First-principles data

Task: estimate the PBEsol+DMFT result for the (110) surface of Ti5Mn4Co (P4/mmm) (4.2 Å film).
Answer: electronic specific-heat coefficient γ 145.9 mJ/(mol K²)

Q: What does PBEsol+DMFT give for Co1 Mo1 (Pm-3m) (remark: not the ground state)?
A: The electronic specific-heat coefficient γ is 27.90 mJ/(mol K²).

Task: estimate the DFT (r2SCAN) result for Sb-doped NiAl3 (Sb on 2/24 Al sites) (remark: it fails the test of stability).
Answer: relative formation volume ΔV_f/V_elements -4.45 %, formation enthalpy ΔH_f -0.349 eV/atom and energy above competing phases 0.093 eV/atom

Q: What does DFT (r2SCAN) give for In1 La3 Sn6 (Cmmm)?
A: The convex hull distance ΔE_hull is 8 meV/atom, the cohesive energy is 4.05 eV per atom, the DOS(E_F) is 0.49 per eV per atom, the Sommerfeld constant without mass enhancement is 11.6 mJ/(mol K²), the crystal density is 7.18 g/cc and the E_form (SOC) is -0.673 eV per atom.